Simulation summary

formula	space group	method	electrical resistivity due to phonon scattering at 77 K in the Ziman approximation, using r2SCAN with any correction for spin-orbit interaction [μΩ cm]
Li2Pd3Au7	Fmmm	the Boltzmann equation for a metal (r2SCAN, scaled by Ziman's formula, with PBEsol's spin-orbit correction)	1.33
Ac2PtSe	R-3m	the Boltzmann equation for a metal (r2SCAN, scaled by Ziman's formula, with PBEsol's spin-orbit correction)	11.91